{"compound": "δ-NbN(100) covered by hexagonal AlN(10-10)", "method": "r2SCAN+rVV10", "remark": "an idealized interface; this method failed its lab check", "inverse interfacial capacitance density at fixed ionic positions [m²/F]": -1.1, "frozen-ion interfacial contribution to the equivalent oxide thickness [Å]": -0.4}